Calculated properties

- Ti6BP2 (space group No. 189): r2SCAN meta-GGA width of the hyperbolic region 0.00 eV, interband ε_2 averaged over 800–2500 nm 38
- CaLaNi2Sb2 (space group No. 194): r2SCAN meta-GGA width of the hyperbolic region 0.07 eV, interband ε_2 averaged over 800–2500 nm 20
- ZrCo5B2 (space group Immm): r2SCAN meta-GGA width of the hyperbolic region 0.00 eV, interband ε_2 averaged over 800–2500 nm 52
- Y2Cu3Al (space group No. 69): r2SCAN meta-GGA width of the hyperbolic region 0.00 eV, interband ε_2 averaged over 800–2500 nm 39
- C36 MgNi2 (space group P63/mmc): r2SCAN meta-GGA width of the hyperbolic region 0.00 eV, interband ε_2 averaged over 800–2500 nm 51
- Fe2Co3Ge (space group P-3m1): r2SCAN meta-GGA width of the hyperbolic region 0.00 eV, interband ε_2 averaged over 800–2500 nm 15
- Fe7Al2 (space group P-3m1): r2SCAN meta-GGA width of the hyperbolic region 0.00 eV, interband ε_2 averaged over 800–2500 nm 30
- Ir2PdZn8 (space group No. 71): r2SCAN meta-GGA width of the hyperbolic region 0.00 eV, interband ε_2 averaged over 800–2500 nm 36